Computed values

crystal	space group	theory	remark	result
Fe7Ge6Ti4	Im-3m, cubic	r²SCAN	-	magnetization M 0.41 Bohr magnetons per atom
CsGdHgTe3	Cmcm, orthorhombic	r2SCAN+rVV10	-	hull distance 0.0 meV per atom; cohesive energy of the solid 3.40 eV/atom; density 6.54 g/cm³; formation energy with SOC -1.188 eV/atom
Sb3Ru on a-ZrO2	-	r2SCAN with HSE06 band edges	a learned potential made the glass; doubtful	Schottky barrier to the valence band 3.30 eV
C4GeSi4Sn	Cm, monoclinic	HISS	-	mean atomic volume 12.8 Å^3/atom